Calculated properties

* Ba₂CaSnSe₄ (P2/m): r²SCAN+rVV10 energy offset between the first and second valence bands 1.02 eV
* C₁₃H₁₅NO₃ (P1̄): r²SCAN+rVV10 energy offset between the first and second valence bands 0.04 eV
* Cs₄RbReO₆ (C2/m): r2SCAN energy offset between the first and second valence bands 0.02 eV
* Cs₂ZrTe₃O₁₂ (R3̄m): r2SCAN energy offset between the first and second valence bands 0.00 eV
* La₂GeBr₂ (R3̄m): r²SCAN+rVV10 energy offset between the first and second valence bands 0.00 eV
* Nd₃CuSiS₇ (P6₃): r2SCAN energy offset between the first and second valence bands 0.00 eV
* ordered ZnTe₀.₂Se₀.₈ (R3m): r2SCAN energy offset between the first and second valence bands 0.00 eV
* LiBrO4·H2O (C2/c): r2SCAN energy offset between the first and second valence bands 0.00 eV
* SrCdOS (P6₃mc): r2SCAN energy offset between the first and second valence bands 0.00 eV
* Rb₄BiF (Cmcm): r²SCAN+rVV10 energy offset between the first and second valence bands 0.13 eV
* In₂WO₄ (P3̄m1): r²SCAN+U energy offset between the first and second valence bands 0.63 eV
* La₃AsO₃ (R3̄): r2SCAN energy offset between the first and second valence bands 0.27 eV
* BaPaZnP₃ (P2₁/m): r²SCAN+rVV10 energy offset between the first and second valence bands 0.07 eV
* BaZr(PO4)2 (P-3): r2SCAN energy offset between the first and second valence bands 0.00 eV
* Rb₂CaCe₂S₆ (C2/m): r²SCAN+rVV10 energy offset between the first and second valence bands 0.05 eV
* SnGe₂Br₆ (P3̄m1): r²SCAN+rVV10 energy offset between the first and second valence bands 0.27 eV
* C₁₁H₁₁N₅O₇ (P1̄): r²SCAN+rVV10 energy offset between the first and second valence bands 0.23 eV
* Cs₂NaInP₂ (Ibam): r²SCAN+rVV10 energy offset between the first and second valence bands 0.07 eV
* Rb2LaDySe4 (P2/m): r²SCAN+rVV10 energy offset between the first and second valence bands 0.00 eV
* dysprosium gallium garnet (Ia3̄d): r2SCAN energy offset between the first and second valence bands 0.00 eV
* SrBiO2I (Cmcm): r2SCAN energy offset between the first and second valence bands 0.42 eV
* YAgF₄ (P4/mmm): r2SCAN energy offset between the first and second valence bands 0.00 eV
* Pr2(HPO3)3·H2O (P21/c): r2SCAN energy offset between the first and second valence bands 0.00 eV
* Tl₄Ce₃S₈ (R3̄m): r²SCAN+rVV10 energy offset between the first and second valence bands 0.64 eV
* Sn₂GeSe₃ (P3m1): r²SCAN+rVV10 energy offset between the first and second valence bands 0.65 eV
* Bi₄CoAl₇O₁₈ (P2): r²SCAN+U energy offset between the first and second valence bands 0.02 eV
* RbKTeO₃ (P3̄): r2SCAN energy offset between the first and second valence bands 0.04 eV
* C13H13N3O5 (P-1): r²SCAN+rVV10 energy offset between the first and second valence bands 0.02 eV
* Fr4AgBr3 (Cmmm): r²SCAN+rVV10 energy offset between the first and second valence bands 2.23 eV
* Na₂ZnPH (P2₁/m): r2SCAN energy offset between the first and second valence bands 0.25 eV
* TlReO₂F₄ (P4̄2₁m): r²SCAN+rVV10 energy offset between the first and second valence bands 0.13 eV
* Rb₂Pd₃S₄ (Fmmm): r2SCAN energy offset between the first and second valence bands 0.02 eV